Simulation summary

| Compound | Symmetry | Case | Theory | Remark | Result |
|---|---|---|---|---|---|
| 85TiO$_{2}$-15ZrO$_{2}$ glass (mol%) | - | - | r2SCAN+rVV10 | a learned potential made the glass | average Born effective charge of O -2.66 e; average Born effective charge of Ti 5.29 e; average Born effective charge of Zr 5.61 e |
| BaAgSn | P63/mmc | - | r2SCAN | - | visible light transmittance of a 10 nm film 56 %; spectral extent of optical hyperbolicity 0.00 eV; average interband ε₂ between 800 and 2500 nm 17 |
| Sr3BiN | P63/mmc | - | r2SCAN+rVV10 | - | electron density-of-states effective mass 0.12 m₀; effective conduction band density of states (300 K) 9.8e+17 cm⁻³; CB1–CB2 separation 0.69 eV; hole effective mass mh* 0.23 m₀; valence band DOS mass 0.28 m₀; NV (300 K) 3.7e+18 cm⁻³ |
| Ga3CoY3Ge2 | P-62m, hexagonal | - | r2SCAN | - | plasma energy ħω_p 2.74 eV; root-mean-square Fermi velocity 4.68 ×10⁵ m/s; electrical resistivity times electron MFP 32.0 ×10⁻¹⁶ Ω m²; lowest plasma frequency ωp 2.61 eV; maximum Drude plasma frequency 3.00 eV; ρλ along the most favorable axis 27.2 ×10⁻¹⁶ Ω m² |
| Cu3Au-type Ni3Pt | - | +1.5% biaxial strain in the (001) plane | PET-OMat-S (machine-learned potential) | - | wavenumber of the lowest-lying optical phonon at the Brillouin zone centre (negative if imaginary) 142.8 cm^-1 |
| Zn7Se6Te | R3m, rhombohedral | - | r2SCAN | - | mass per unit volume 5.338 g/cm^3; average nearest-neighbor distance 2.462 angstrom; unit cell dimension a 4.053 angstrom; length of lattice vector c 69.47 angstrom; mean Zn-site bond distance (CN = 4) 2.483 angstrom |
| LiNiNbO4 | P4122 | - | HSE06 | - | calculated energy gap 4.74 eV |
| MgWMn2B4 | Pmmm | - | HSE06 | - | V/N 9.5 Å³ per atom |
| HfCrN2 | I41/amd, tetragonal | - | HSE06 | - | calculated energy gap 0.00 eV |
| WBi2O6 | Aea2, orthorhombic | N_O | r2SCAN, against HSE06's band edges | - | defect capture barrier Eb (classical) 0.49 eV; E_peak of the acceptor emission 1.27 eV |
| Chevrel phase Mo6InSe8 | R-3, rhombohedral | - | r2SCAN | - | EFG Vzz (In) -7.46 ×10²¹ V/m²; asymmetry parameter of the electric field gradient at In 0.00; absolute value of eQV_zz/h at the indium nucleus 139 MHz; highest pure quadrupole resonance frequency of indium 23.2 MHz; EFG Vzz (Mo) -2.38 ×10²¹ V/m²; asymmetry parameter of the electric field gradient at Mo 0.72 |
| Cd6S2Te3Se | P1, triclinic | on the lattice of Hg6S2Te3Se | PBEsol | - | wavenumber of the lowest-lying optical phonon at the Brillouin zone centre (negative if imaginary) 33.82 cm^-1 |
| La3N2 | P-3m1 | - | r2SCAN+rVV10 | - | stiffness coefficient c11 130 GPa; stiffness coefficient c12 46.4 GPa; stiffness coefficient c13 29.3 GPa; stiffness coefficient c33 98.9 GPa |
| ordered Mg0.5Cd0.25Zn0.25S | P3m1, trigonal | +1.2% biaxial strain in the (0001) plane | MACE-MPA-0 (machine-learned potential) | - | E_strain 2.057 meV/atom; average in-plane stress (σxx + σyy)/2 (tensile > 0) 1.167 GPa |
| ZrTi4Te8 | R-3m | - | r2SCAN+rVV10 | - | mean atoms-in-molecules (AIM) charge on Zr 1.70 e; mean atoms-in-molecules (AIM) charge on Ti 1.43 e; mean atoms-in-molecules (AIM) charge on Te -0.93 e |
| Mo5Nb4Hf | P4/mmm, tetragonal | - | r2SCAN | - | spectral extent of optical hyperbolicity 0.00 eV; average interband ε₂ between 800 and 2500 nm 39 |
| In2Zn3Te6 | R3, rhombohedral | p-type transport | HSE06 + spin-orbit coupling | - | peak thermoelectric power factor per relaxation time at room temperature 5.4 ×10¹⁰ W/(m K² s); peak thermoelectric power factor per relaxation time at 600 K 15 ×10¹⁰ W/(m K² s); peak thermoelectric power factor per relaxation time at 900 K 25 ×10¹⁰ W/(m K² s) |
| B2 MnV | - | - | r2SCAN | - | shear modulus G 83 GPa; Young's modulus (Y) 189 GPa |
| Ti3ZnSr4O12 | Im-3m, cubic | - | r2SCAN | - | PDOS(EF) of strontium 4d orbitals per eV per atom of Sr 0.021; PDOS(EF) of zinc 3d orbitals per eV per atom of Zn 0.26; PDOS(EF) of titanium 3d orbitals per eV per atom of Ti 0.023; PDOS(EF) of oxygen 2p orbitals per eV per atom of O 0.51 |
| SrTeO3 | C2/c | - | r2SCANh | - | ΔEf -2.07 eV per atom |
| cubic CuI(110) on spinel MgSc2S4(110) | - | - | r2SCAN+rVV10 with HSE06 band edges | - | hole barrier from CuI into MgSc2S4 1.51 eV; electron barrier from MgSc2S4 into CuI 1.46 eV |
| Sc6AsP2Sb3 | C2/m, monoclinic | -0.5% biaxial strain in the (010) plane | r2SCAN | - | electronic density of states near the Fermi level (within about 0.4 eV) 0.194 states/eV per atom; E_strain 0.598 meV/atom; average in-plane stress (σxx + σyy)/2 (tensile > 0) -0.841 GPa |
| MoMgSc | P4/nmm, tetragonal | - | r2SCAN | metallic, and in good metals electrons carry most of the heat | bulk modulus divided by modulus of rigidity 1.57; longitudinal sound velocity 5.51 km s⁻¹; transverse elastic wave velocity vt 3.24 km s⁻¹; Debye-averaged speed of sound 3.59 km s⁻¹; ΘD 391 K; minimum lattice thermal conductivity 0.90 W/(m K) |
| Ca2RhSn2 | C2/m | - | r2SCAN | - | plasma energy ħω_p 3.18 eV; root-mean-square Fermi velocity 4.04 ×10⁵ m/s; electrical resistivity times electron MFP 21.7 ×10⁻¹⁶ Ω m²; lowest plasma frequency ωp 2.20 eV; maximum Drude plasma frequency 4.23 eV; ρλ along the most favorable axis 13.2 ×10⁻¹⁶ Ω m² |